Within DFT (r2SCAN), the (001) face of Sr3MoN4 (C2/c, no. 15) is found to have a specific surface energy of 0.75 J m⁻².
NiPd2S2 (Ibam, no. 72) was studied in DFT (r2SCAN), where its principal EFG component Vzz at the Ni site equals 3.80 ×10²¹ V/m², its EFG asymmetry parameter η at the Ni site equals 0.17, its magnitude of the Ni quadrupole coupling constant equals 14.9 MHz, its highest NQR transition frequency for Ni equals 7.47 MHz, its principal EFG component Vzz at the S site equals -3.02 ×10²¹ V/m² and its EFG asymmetry parameter η at the S site equals 0.06.
Within r2SCAN+rVV10, LiCu3Bi8Te2 (R-3m, no. 166) is found to have an average volume per atom of 28.8 A^3/atom.
Within DFT (r2SCAN), Sc2RhAs2 (P63/mmc) is found to have a ρλ product along the least favorable axis of 51.4 ×10⁻¹⁶ Ω m².
FeRh5Ir2 (I4/mmm, no. 139) was studied in DFT (r2SCAN), where its Fermi-level DOS projected onto Fe 3d orbitals (per eV per Fe atom) equals 0.55, its Fermi-level DOS projected onto Rh 4d orbitals (per eV per Rh atom) equals 0.82 and its Fermi-level DOS projected onto Ir 5d orbitals (per eV per Ir atom) equals 1.07.
Within DFT (r2SCAN), SrLaMgTaO6 (Pc) (at 600 K) is found to have a frequency below which phonons contribute 50% of κL in 100 nm grains of 58 1/cm and a frequency below which phonons contribute 90% of κL in 100 nm grains of 345 1/cm.
Within DFT (r2SCAN), B2C18O4F12 (C2/c, no. 15) is found to have a magnetic moment of 0.00 μB/atom.
Within N12, CaZnIn (C2/m) is found to have an average volume per atom of 23.2 A^3/atom.
Within DFT (r2SCAN), Er2Ti3Si4 (P4_12_12, no. 92) is found to have an Er site magnetic moment without 4f moments of 0.04 Bohr magnetons.
The (11-20) face of Ca10Al6Ge9 (R-3m, no. 166) (terminated by Ca over Ge) was studied in DFT (r2SCAN), where its tensile surface stress τ averaged over in-plane directions equals 0.3 N/m.
Within DFT (r2SCAN), RbRhS2 (R-3m) is found to have an energy above the convex hull of 0.0 meV/atom, an E_coh of 3.93 eV per atom and a volumetric mass density of 4.97 g/cm3.
Within DFT (r2SCAN), YCu4Au (F-43m, no. 216) is found to have a Fermi-level DOS projected onto Y 4d orbitals (per eV per Y atom) of 1.00, a Fermi-level DOS projected onto Cu 3d orbitals (per eV per Cu atom) of 0.19 and a Fermi-level DOS projected onto Au 5d orbitals (per eV per Au atom) of 0.039.
AgBiP2S6 (P-1) was studied in optB88-vdW, where its formation energy equals -0.30 eV per atom.
Within DFT (r2SCAN), AgAuAl2O4 (P-6m2, no. 187) is found to have a formation energy of -2.13 eV per atom.
silicon(IV) oxide (C2, no. 5) (biaxially strained by -2.4% in the (010) plane) was studied in Tersoff (force field), where its lowest optical phonon frequency at Γ (imaginary shown as negative) equals 59.09 1/cm.
Within hybrid DFT (HSE06), In4BiN3 (P-43m, no. 215) is found to have a theoretical E_gap of 0.00 eV.